First-principles data

Within r2SCAN+rVV10, Ba<sub>2</sub>Pb [Fm-3m] is found to have a total spin moment per formula unit of 0.00 μB. ZrNb<sub>2</sub>Te<sub>6</sub> [P-31m] was studied in rev-vdW-DF2, where its total spin moment per formula unit equals 0.00 μB. Eu<sub>2</sub>Sc<sub>2</sub>CAs<sub>2</sub> [P-6m2] was studied in r²SCAN (remark: another spin order may be lower), where its total spin moment per formula unit equals 13.98 μB. RbPu<sub>2</sub>Cl<sub>7</sub> [Cmmm] was studied in r2SCAN+rVV10, where its total spin moment per formula unit equals 0.00 μB.